First-principles data

PBE predicts that TaSbO<sub>5</sub> (space group #63) has a cell volume (28 atoms) of 399.8 Å³ and a volume per atom of 14.28 Å³. HSE06 predicts that Ba<sub>2</sub>AlTaO<sub>6</sub> (space group #225) has a cell volume (40 atoms) of 503.5 Å³.